DFT results

Calculations on PbN₂I₂ (#12) with r2SCAN+rVV10 yield a hole DOS mass mdh of 8.0 m0, an effective density of states in the valence band at 300 K of 5.7e+20 cm⁻³ and an E(VB) − E(VB−1) of 0.52 eV.
With r2SCAN+rVV10, we obtain for TeO2 (P-1) a hole DOS mass mdh of 5.2 m0, an effective density of states in the valence band at 300 K of 2.9e+20 cm⁻³ and an E(VB) − E(VB−1) of 0.23 eV.
Calculations on C₆H₆CdN₄O₄ (#2) with r2SCAN+rVV10 yield a hole DOS mass mdh of 7.5 m0, an effective density of states in the valence band at 300 K of 5.2e+20 cm⁻³ and an E(VB) − E(VB−1) of 0.06 eV.
Calculations on C₄H₁₀CdCl₄F₆N₂ (#15) with r2SCAN+rVV10 yield a hole DOS mass mdh of 11 m0, an effective density of states in the valence band at 300 K of 9.7e+20 cm⁻³ and an E(VB) − E(VB−1) of 0.00 eV.
Calculations on FeI₂ (ferrous iodide) (#12) with r2SCAN+U+rVV10 yield a hole DOS mass mdh of 3.1 m0, an effective density of states in the valence band at 300 K of 1.4e+20 cm⁻³ and a separation of the two highest valence bands in the VBM spin channel of 0.05 eV.
Calculations on WO₂IBr (#9) with r2SCAN+rVV10 yield a hole DOS mass mdh of 3.0 m0, an effective density of states in the valence band at 300 K of 1.3e+20 cm⁻³ and an E(VB) − E(VB−1) of 0.04 eV.